DFT results

formula	symmetry	method	result
LiBi3O4Br2	Amm2	r²SCAN+rVV10	unit cell volume 375.4 Å³; number of formula units Z 2; volume per atom 18.77 Å³
GeSi₃	P3m1	DFT (LDA)	unit cell volume 80.20 Å³; number of atoms in the cell 4
La2Ni4ZnGe3	P4mm	DFT (r2SCAN)	unit cell volume 173.5 Å³; number of atoms in the cell 10; volume per atom 17.35 Å³
TiRuIrIn	F-43m	mBEEF	unit cell volume (Z = 4) 243.4 Å³; volume per atom 15.21 Å³
NbNiSi2	Pnma	DFT (r2SCAN)	unit cell volume 229.0 Å³; number of atoms in the cell 16
Nb₄V₂C₃	C2/m	DFT-PBE	unit cell volume (18 atoms) 237.5 Å³
W₃MoS₈	P6̄m2	rVV10	unit cell volume 223.1 Å³; number of formula units Z 1
NaLiS	P4/nmm	hybrid DFT (HSE06)	unit cell volume (Z = 2) 104.6 Å³
HfCoNiIn	I-4m2	DFT-PBEsol	unit cell volume (Z = 2) 117.9 Å³
In₂GaPAs₂	Cm	DFT (r2SCAN)	unit cell volume 308.0 Å³; number of atoms in the cell 12
In₂Ga₄P₃Sb₃	P3m1	DFT (r2SCAN)	unit cell volume 316.0 Å³; number of atoms in the cell 12
Ca2RuZn6	P-3m1	SOGGA	unit cell volume 156.8 Å³; number of formula units Z 1
VB2	Cmmm	DFT-PBEsol	unit cell volume 46.05 Å³; number of formula units Z 2; volume per atom 7.675 Å³
Zr₂Ta₃Fe	R3̄m	DFT-PBEsol	unit cell volume (hexagonal axes) 326.4 Å³; number of formula units Z 3
Cs₄PbCl₆	R3̄c	DFT-PBE	unit cell volume (hexagonal axes) 2648 Å³; number of formula units Z 6
ZrSnSSe3	P3m1	CHGNet 0.3.0+D3(BJ) (machine-learned potential)	unit cell volume 143.0 Å³; number of atoms in the cell 6
RuNi	R3̄m	CHGNet 0.3.0 (machine-learned potential)	unit cell volume (hexagonal axes, 6 atoms) 75.49 Å³; volume per atom 12.58 Å³
PdAu₄Ag₃	I4/mmm	SevenNet-l3i5 (machine-learned potential)	unit cell volume (16 atoms) 283.9 Å³; volume per atom 17.75 Å³
Sr2NiO3Cl	P4/nmm	r²SCAN+rVV10	unit cell volume 209.7 Å³; number of atoms in the cell 14
rocksalt InAs	Fm3̄m	DFT-PBEsol	unit cell volume (8 atoms) 180.7 Å³
α-Ta₂C	P3̄m1	DFT-PBE	unit cell volume 41.83 Å³; number of formula units Z 1
Pb₅S₂SeTe₂	C2/m	PET-OMat-S (machine-learned potential)	unit cell volume (20 atoms) 617.0 Å³
Sr2PbTiO6	I4/m	DFT-PBEsol	unit cell volume 262.5 Å³; number of formula units Z 2
RbTlSe2	I-42d	DFT-PBE	unit cell volume (Z = 4) 603.7 Å³
C40 NbSi2	P6222	DFT (r2SCAN)	unit cell volume (9 atoms) 131.0 Å³
Ca₃H₂F₄	P3̄m1	r²SCAN+rVV10	unit cell volume (9 atoms) 118.6 Å³
K₂Na₂PoTe	P4/nmm	PET-MAD-S 1.6+D3(BJ) (machine-learned potential)	unit cell volume (Z = 2) 413.2 Å³
Li₂LaInO₄	I4̄2m	DFT (r2SCAN)	unit cell volume 200.4 Å³; number of atoms in the cell 16; volume per atom 12.52 Å³
MgScHfTiO₆	R3	DFT (r2SCAN)	unit cell volume (hexagonal axes, 30 atoms) 338.7 Å³; volume per atom 11.29 Å³
Sr2Fe2Ge2N	C2/m	DFT (r2SCAN)	unit cell volume (Z = 2) 274.0 Å³
Cd6HgTe7	R3m	DFT-PBE	unit cell volume (hexagonal axes) 1526 Å³; number of atoms in the cell 42
PtCu3	I4/mmm	DFT (r2SCAN)	unit cell volume 200.0 Å³; number of formula units Z 4